Calculated properties

Compound  Symmetry  Method  Result
α-Sn  -  PW91  cell volume V 291.3 Å³; number of atoms in the cell 8
Sc2Se2Te  R-3m  DFT-LDA  unit cell volume (hexagonal axes, Z = 3) 372.0 Å³
Tl2Si2O5  Fm-3m  HSE  volume of the conventional unit cell (Z = 16) 3069 Å³
NaNi2Al2Ge2SbO12  C2  r2SCAN+U  unit cell volume (Z = 2) 481.6 Å³; volume per atom 12.04 Å³
L12 Pt3Cu  Pm-3m  HSE  unit-cell volume 57.48 Å³; number of atoms in the cell 4
Sr2SnO4  Pbam  rigid-ion Morse (force field)  cell volume V (Z = 2) 211.0 Å³
Ti2CN  R-3m  GGA-PBE  volume of the unit cell (hexagonal axes) 118.7 Å³; number of atoms in the cell 12
BaAgZn2Ga  Imm2  r²SCAN  volume of the unit cell 226.1 Å³; number of formula units Z 2
WPt3Zn2  P4/mmm  r2SCAN-L  unit cell volume (Z = 1) 89.45 Å³
Cs(H2SeO3)(HSeO3)  P1  r²SCAN  cell volume 344.4 Å³; number of atoms in the cell 24; volume per atom 14.35 Å³
Sr2Zr2Ni3O8  I4/mmm  MACE-MPA-0 (machine-learned potential)  volume of the conventional unit cell 399.8 Å³; number of formula units Z 2; volume per atom 13.33 Å³
AuRhO2  R-3m  GGA-PBEsol  conventional cell volume (hexagonal axes) 149.4 Å³; number of atoms in the cell 12; volume per atom 12.45 Å³